monoclinic AlNbO4
functional: GW (G0W0@r²SCAN)
calculated band gap: 5.44 eV

Rb3Te2Tl in Ibam
functional: HSE06 hybrid DFT
calculated band gap: 1.65 eV